DFT results

Crystal, Symmetry, Functional, Result
orthorhombic Ge5SSe2Te2, Imm2, DFT (PBEsol), cell volume V 464.0 Å³; number of formula units Z 2
rhombohedral CaLi4P2, R-3m, MACE-MPA-0 (machine-learned potential), cell volume V (hexagonal axes) 351.6 Å³; number of atoms in the cell 21; volume per atom 16.74 Å³